formula & space group & method & remark & net magnetic moment per formula unit [μB] \\
\hline
MnNiP$_{2}$S$_{6}$ & C2, No. 5 & PBE & another spin order may be lower & 3.0 \\